First-principles data

Q: What does r²SCAN with HSE06 band edges give for S-site F in Cu₂CdGeSe₂S₂ in C2, monoclinic (in the growth that favours it most)?
A: The formation energy with Fermi level in mid gap is 1.17 eV.

Task: estimate the r2SCAN meta-GGA result for TaV5Mo6 in Immm.
Answer: elastic constant (C44) 48.9 GPa, elastic constant (C55) 115 GPa and elastic constant (C66) 41.9 GPa

Task: estimate the r2SCAN meta-GGA result for Ac₃O₄I in P4/mmm, tetragonal (at 300 K).
Answer: lattice thermal conductivity 4.0 W/(m K), isotopically pure lattice thermal conductivity 4.0 W/(m K), lattice thermal conductivity in 100 nm grains 3.0 W/(m K), lattice thermal diffusivity 2.5 mm²/s, isochoric heat capacity 1.58 MJ/(m³ K) and heat capacity weighted anharmonic linewidth percent of frequency 2.1

Q: What does r²SCAN+U+rVV10 shifted to the HSE06 gap give for Co2MnO6 in Cmce?
A: The refractive index at 589 nm (along a) is 3.27, the refractive index at 589 nm (along b) is 3.23 and the refractive index at 589 nm (along c) is 2.48.

Q: What does r²SCAN+SOC give for kermesite (antimony oxysulfide) in P-1, triclinic?
A: The undoped Seebeck coefficient with scattering by density of states (900 K) is -737 μV/K.

Q: What does GGA-PBEsol give for YGaCO in R-3m?
A: The bulk modulus is 157 GPa.

Q: What does r2SCAN meta-GGA give for Ti₂Cr₂C₃ in C2/m, monoclinic?
A: The resistivity times mean free path along worst axis is 27.4 ×10⁻¹⁶ Ω m².

Task: estimate the r²SCAN+rVV10 with HSE06 band edges result for Al-site Si in CuHg₂AlTe₄ in Pmn2₁, orthorhombic (in the growth that favours it most).
Answer: formation energy with Fermi level in mid gap 0.55 eV

Q: What does r2SCAN meta-GGA give for Na₃Mg₂RhO₆ in C2/m, monoclinic?
A: The largest spin moment within a sphere is 0.96 μB.

Task: estimate the r2SCAN meta-GGA result for HfNiP in Pnma, orthorhombic.
Answer: volume 13.7 Å³ per atom

Q: What does r2SCAN meta-GGA give for MnAu₄Mg₃ in I4/mmm, tetragonal?
A: The volume is 17.2 Å³ per atom.

Q: What does HSE06+SOC give for Al₀.₈₁₂₅In₀.₁₈₇₅P/Ga₀.₈₇₅In₀.₁₂₅As grown on GaAs(001)?
A: The electron barrier from the first layer into the second is -0.024 eV, the hole barrier from the first layer into the second is -0.925 eV, the calculated first layer's gap is 2.039 eV and the calculated second layer's gap is 1.089 eV.